Calculated properties

* FePt(CN)2 [#166]: r²SCAN magnetic moment 0.00 μB/formula unit
* Rh2IrO6 [#12]: r²SCAN net moment 0.00 μB/formula unit
* BiScO4 [P2/c]: r2SCAN+rVV10 total magnetic moment 0.00 μB/formula unit
* ordered inverse spinel Mg2VO4 [#91]: r²SCAN net moment m per formula unit 1.00 Bohr magnetons
* In2S3 [#141]: r2SCANh total magnetization 0.00 μB per formula unit
* Fr2KAmCl6 [Fm-3m]: r2SCAN+rVV10 magnetic moment 6.0 μB/formula unit
* BaAg2O4 [#88]: r²SCAN magnetic moment per formula unit 0.00 μB
* Sr3W2O9 [#15]: r²SCAN total magnetization 0.00 μB per formula unit
* CeAgAl3 [#107]: r²SCAN (remark: the magnetic order is undecided) net magnetic moment 0.00 μB per formula unit
* Fe6IrPtAl8 [I4/mmm]: vdW-DF-C09 (remark: doubtful; another spin order may be lower) magnetic moment 3.02 μB/formula unit
* Ba5CdPb3 [#193]: r²SCAN net moment per formula unit 0.00 μB
* CrO3 [Cm]: r2SCAN+rVV10 total spin moment per formula unit 0.00 μB
* RbCoCl3 [Pm-3m]: HSE06 magnetic moment 0.00 μB/formula unit
* V2FeCo3 [#5]: GGA-PBEsol (remark: another spin order may be lower) net moment 3.31 μB/formula unit
* LaGa2 [#191]: GGA-PBE magnetic moment 0.00 μB per formula unit
* CaLaCrO4 [#63]: r²SCAN total magnetic moment 0.00 μB/formula unit
* ZrTe2Br5 [#12]: r2SCAN+rVV10 magnetic moment 0.00 μB per formula unit
* Ba2Pb [#136]: rev-vdW-DF2 total spin moment 0.00 μB/formula unit
* LuRh2In [Fm-3m]: r²SCAN magnetic moment 0.00 μB per formula unit
* Gd2Sn2O7 [#227]: HSE06 (remark: other calculations of this phase find no net moment) net moment m per formula unit 14.00 Bohr magnetons
* Li2CrTi2OF14 [#88]: r2SCAN+rVV10 total magnetic moment per formula unit 0.00 μB
* KPrS2 [#166]: r2SCAN+SOC (remark: other calculations of this phase find no net moment) total spin moment per formula unit 1.99 μB
* TaOsB [#51]: r2SCAN+rVV10 magnetic moment per formula unit 0.00 μB
* Ba2HfCrO6 [I4/mmm]: r²SCAN total magnetic moment 0.00 μB per formula unit
* La2AlI2 [#164]: r²SCAN magnetic moment 0.00 μB per formula unit
* Ca3Al [#176]: r²SCAN total spin moment 0.00 μB per formula unit
* UCoAs2 [#129]: r²SCAN (remark: the magnetic order is undecided) net magnetic moment 0.58 μB per formula unit
* HfVPt6 [P4/mmm]: r²SCAN magnetic moment 1.59 μB/formula unit
* DyAgPb [#186]: GGA-PBEsol (remark: another spin order may be lower) net moment 4.76 μB/formula unit
* Co5Ir2Pd8 [#87]: r²SCAN magnetic moment 14.8 μB/formula unit
* Sc6Ir2O [#14]: r²SCAN total magnetic moment per formula unit 0.00 μB
* BiTe [P-3m1]: r2SCAN+rVV10 net moment per formula unit 0.00 μB